Computed values

At the WC level, the zirconium vanadium carbide Zr₄VC₄ (I4/m, tetragonal) (remark: doubtful: it includes the strain energy of another functional's geometry) shows an enthalpy of formation of -0.75 eV per atom. According to PBEsol, the titanium niobium vanadium nitride TiNb₂V₂N₅ (P3m1, trigonal) has an enthalpy of formation of -1.35 eV per atom. According to rVV10, a two-dimensional (2D) nanosheet of hafnium tin selenide Hf₂SnSe₆ (C2/m, monoclinic) (layer number N = 1) has an enthalpy of formation of -0.83 eV per atom. At the LDA level, the lanthanum scandium bismuth sulfide La₂Sc₄Bi₂S (Cm, monoclinic) (remark: doubtful: it includes the strain energy of another functional's geometry) shows an enthalpy of formation of -0.83 eV per atom. At the optB88-vdW level, the W-Ni-Mg-Zn compound WNi₃MgZn (I4/mmm, tetragonal) shows an enthalpy of formation of -0.17 eV per atom. At the r²SCAN+rVV10 level, the mercury neptunium oxide Hg₂NpO₄ (P1̄, triclinic) shows an enthalpy of formation of -1.83 eV per atom. According to r2SCAN, the Y-Zn-Ga compound Y₃Zn₃Ga (Imm2, orthorhombic) has an enthalpy of formation of -0.47 eV per atom. At the r²SCAN+rVV10 level, In₄GeTe₄ (I4̄3m, cubic) shows an enthalpy of formation of -0.36 eV per atom. At the rVV10 level, C₆H₂Cl₂N₂O (P2₁2₁2₁, orthorhombic) shows an enthalpy of formation of 0.00 eV per atom. According to r2SCAN, NbWSi₂C₄ (P3m1, trigonal) has an enthalpy of formation of 0.05 eV per atom. At the r2SCAN level, the La-Ni-Au compound La₃Ni₈Au (R3m, rhombohedral) shows an enthalpy of formation of -0.28 eV per atom. At the r²SCAN+rVV10 level, Cs₂Y₂Te₃Se (P3m1, trigonal) shows an enthalpy of formation of -1.76 eV per atom. According to HSE06, the scandium platinum antimonide ScPt₅Sb (P4/mmm, tetragonal) has an enthalpy of formation of -0.95 eV per atom. At the PBEsol level, Zn₅TeSe₄ (Immm, orthorhombic) shows an enthalpy of formation of -0.35 eV per atom. When RhSi (P213) is measured, the formation enthalpy is -122.17 kJ/mol. According to BEEF-vdW, RhSi (rhodium monosilicide) (P2₁/c, monoclinic) has an enthalpy of formation of -0.76 eV per atom. According to r2SCAN, PtAuGa (Imm2) has an enthalpy of formation of -0.36 eV per atom. According to r2SCAN, the lutetium cobalt germanide Lu₂CoGe₂ (C2/m, monoclinic) has an enthalpy of formation of -0.73 eV per atom. According to r2SCAN, the vanadium nickel ruthenium germanide VNiRuGe (I4̄m2, tetragonal) has an enthalpy of formation of -0.32 eV per atom. At the r2SCAN level, NdScSi (I4/mmm) shows an enthalpy of formation of -0.71 eV per atom. At the r2SCAN level, the iridium bismuth phosphide IrBiP (P2₁/c, monoclinic) shows an enthalpy of formation of -0.44 eV per atom. According to r²SCAN+U, SrZnCo(PO₄)₂ (P1̄, triclinic) has an enthalpy of formation of -2.51 eV per atom. At the PBEsol level, Ga₅Al₂P₄As₃ (R3m, rhombohedral) shows an enthalpy of formation of -0.40 eV per atom. At the r2SCAN level, the thallium lead bromide TlPbBr₃ (Cmcm, orthorhombic) shows an enthalpy of formation of -1.16 eV per atom. According to HSE06+D3, Pb₃Bi₂Te₂Se₄ (R3̄m, rhombohedral) has an enthalpy of formation of -0.48 eV per atom. At the r²SCAN+rVV10 level, the cadmium lead oxide Cd₂PbO₄ (C2/m, monoclinic) shows an enthalpy of formation of -1.16 eV per atom. According to r²SCAN+rVV10, NH₄Y(C₂O₄)(SO₄)·H₂O (P2₁/c, monoclinic) has an enthalpy of formation of -1.52 eV per atom. According to r2SCAN, the Ba-Zn-In compound Ba₄Zn₃In (I4/mmm, tetragonal) has an enthalpy of formation of -0.25 eV per atom. At the PBEsol level, half-Heusler MgCuSb shows an enthalpy of formation of -0.29 eV per atom. According to PET-OMat-S (machine-learned potential), the titanium tantalum aluminum carbide Ti₂TaAlC₂ (P6₃mc, hexagonal) has an enthalpy of formation of -0.77 eV per atom. According to HSE06, BaSr₃Cu₂O₄Se₂ (I4mm, tetragonal) has an enthalpy of formation of -1.85 eV per atom. According to r²SCAN+rVV10, the vanadium molybdenum sulfide V₃MoS₈ (Cm, monoclinic) has an enthalpy of formation of -1.02 eV per atom. Measurements on Ca3(AsO4)2 (R3c) find a formation enthalpy of -3298.7 kJ/mol, or -2.6299 eV/atom (single crystal, 298 K). At the r2SCAN level, Ca₃(AsO₄)₂ (calcium orthoarsenate) (C2/m, monoclinic) shows an enthalpy of formation of -2.44 eV per atom.